Simulation summary

Formula & Space group & Theory & Width of the energy range where the principal components of Re ε differ in sign [eV] & Mean imaginary dielectric constant ε₂ due to interband transitions at wavelengths of 800 to 2500 nm \\
\hline
ScPdAg & Cmcm & r²SCAN & 0.00 & 27 \\
SrAuAl2 & Cmcm & r²SCAN & 0.00 & 38 \\
strontium nickel antimonide (SrNi$_5$Sb$_2$) & Immm & r²SCAN & 0.00 & 39 \\
Cu-Au-Ga compound Cu$_5$Au$_2$Ga & I4/mmm & r²SCAN & 0.00 & 27 \\
Sc-Cu-Ga compound ScCuGa$_5$ & P4/mmm & r²SCAN & 0.00 & 45 \\
Cu-Ag-Zn compound CuAg$_2$Zn$_5$ & I4/mmm & r²SCAN & 0.00 & 18 \\
Pd-Cu-Zn compound Pd$_4$CuZn$_8$ & Pmm2 & r²SCAN & 0.00 & 41 \\
NiRh4Cu & P4/mmm & r²SCAN & 0.00 & 83 \\
Ni$_8$Si$_2$P & Immm & r²SCAN & 0.00 & 47 \\
BaW$_{16}$O$_{42}$(P$_2$O$_7$)$_2$ & C2/m & r2SCAN+U & 0.42 & 7.4 \\
Hf-Pt-Al compound HfPt$_4$Al$_3$ & R$\bar{3}$m & r²SCAN & 0.00 & 41 \\
Sc-Pd-Pt-Zn compound Sc$_4$PdPt$_2$Zn & R$\bar{3}$m & r²SCAN & 0.00 & 26 \\
Y-Mg-Au-Zn compound YMg$_2$Au$_4$Zn & R$\bar{3}$m & r²SCAN & 0.00 & 42 \\
ordered CaZn$_2$In$_{1.5}$Al$_{0.5}$ & P$\bar{4}$m2 & r²SCAN & 0.00 & 17 \\
BaGe3 & I4/mmm & r²SCAN & 0.26 & 36 \\
Mg-Ag-Ga compound MgAg$_8$Ga$_4$ & C2/m & r²SCAN & 0.00 & 52 \\
Ba2AuTe2F2 & No. 115 & r2SCAN+rVV10 & 0.78 & 0.40 \\
gold tin sulfide (AuSn$_2$S) & R$\bar{3}$m & r²SCAN & 0.00 & 38 \\
tantalum niobium germanide (TaNb$_6$Ge) & R$\bar{3}$m & r²SCAN & 0.00 & 66 \\
La-Sn compound La$_3$Sn$_7$ & Cmmm & r²SCAN & 0.00 & 50 \\
La-Pt-Au compound La$_6$PtAu$_5$ & Immm & r²SCAN & 0.00 & 23 \\
Hg2TlBr & Cmcm & r2SCAN+rVV10 & 0.21 & 0.43 \\
scandium zirconium boride (ScZrB$_{24}$) & R$\bar{3}$m & r²SCAN & 0.00 & 12 \\
BaLa2Mg3 & P4/mmm & r²SCAN & 0.00 & 33 \\
FeB-type YCu & - & r²SCAN & 0.00 & 42 \\
Ca-Cu-Ga compound Ca$_4$CuGa & I422 & r²SCAN & 0.00 & 32 \\
Ca3Mg5Ag & P-62m & r²SCAN & 0.00 & 23 \\
Hf-Co-Cu compound HfCoCu & Cmcm & r²SCAN & 0.00 & 38 \\
Sr-Au-In-Al compound SrAu$_6$In$_2$Al$_2$ & C2/m & r²SCAN & 0.00 & 50 \\
Sr-Rh-Zn-In compound SrRhZnIn & R3m & r²SCAN & 0.05 & 46 \\
Ca2Rh4GaAs3 & P-4m2 & r²SCAN & 0.00 & 40 \\
scandium nickel boride (ScNi$_5$B$_2$) & Immm & r²SCAN & 0.00 & 47 \\